We ran GGA-PBEsol on Sn3Te4 in C2/m and found that its cell volume (14 atoms) is 430.9 Å³ and its volume per atom is 30.78 Å³.
When IrSe4Sn in C2/m is calculated with r2SCAN+D3(BJ), the cell volume (Z = 2) is 277.5 Å³.
We ran PET-OMAD-S (machine-learned potential) on MgIn2TiN4 in P-6m2 and found that its cell volume is 105.5 Å³ and its number of atoms in the cell is 8.
When AuGdMg in P-62m is calculated with GGA-PBE, the cell volume is 212.0 Å³ and the number of atoms in the cell is 9.
We ran LDA on cubic H3La and found that its cell volume is 163.2 Å³ and its number of atoms in the cell is 16.
We ran r2SCAN+rVV10 on Na2LiAuTe2 in Pmc21 and found that its cell volume is 298.3 Å³, its number of formula units Z is 2 and its volume per atom is 24.86 Å³.
When TaV2C2 in Cmc21 is calculated with r²SCAN, the cell volume is 213.4 Å³, the number of atoms in the cell is 20 and the volume per atom is 10.67 Å³.
We ran PBEsol+D3(BJ) on anatase (O2Ti) and found that its cell volume (Z = 4) is 133.7 Å³.
When InSn in Fddd is calculated with AM05, the cell volume is 426.1 Å³ and the number of atoms in the cell is 16.
When Hf2PtV in P4/mmm is calculated with rev-vdW-DF2, the cell volume is 70.49 Å³, the number of atoms in the cell is 4 and the volume per atom is 17.62 Å³.
We ran r2SCAN+U on FNaNiO4S in C2/c and found that its cell volume is 362.6 Å³, its number of formula units Z is 4 and its volume per atom is 11.33 Å³.
When In3Al2Sb5 in R3m is calculated with PET-OMat-S (machine-learned potential), the cell volume (hexagonal axes) is 1017 Å³ and the number of formula units Z is 3.